body-centered tetragonal indium
functional: PBEsol
mean density of states in a window of roughly ±0.4 eV centred on EF: 0.425 states/eV per atom

ZnMgSe₂ (P3m1), (0001) in-plane biaxial strain of -0.5%
functional: PBEsol
elastic modulus C13: 38.12 GPa
elastic modulus C33: 99.55 GPa
elastic modulus C44: 14.83 GPa
energy difference ΔE with respect to the unstrained lattice: 0.524 meV per atom
⟨σ∥⟩ (tension positive): -0.511 GPa
Poisson's ratio (Voigt–Reuss–Hill average): 0.350